Crystal & Symmetry & Method & Remark & Result \\
\hline
Al$_{3}$Y$_{2}$ & Cmcm & HSE06 & - & conventional cell volume (Z = 4) 445.9 Å³; volume per atom 22.30 Å³ \\
AuGaSSe & R3m & PBE+D3(BJ) & doubtful & unit-cell volume (hexagonal axes) 283.7 Å³; number of formula units Z 3 \\
RuPdSi & P-62m & PBE & - & unit cell volume 127.7 Å³; number of atoms in the cell 9 \\
B$_{2}$AsN & P-4m2 & PBEsol & - & cell volume V 37.87 Å³; number of formula units Z 1; volume per atom 9.467 Å³ \\
δ′-NbN & - & MACE-MPA-0 (machine-learned potential) & - & cell volume V (Z = 2) 43.48 Å³; volume per atom 10.87 Å³ \\
LuCrRh6 & P4/mmm & HSE06 & - & volume of the unit cell 114.0 Å³; number of atoms in the cell 8; volume per atom 14.24 Å³ \\
Cu2CaGeSe4 & I-42m & PBEsol & - & volume of the unit cell (16 atoms) 376.0 Å³ \\
cubic perovskite SrNbO3 & Pm-3m & r²SCAN & - & unit cell volume (Z = 1) 65.86 Å³ \\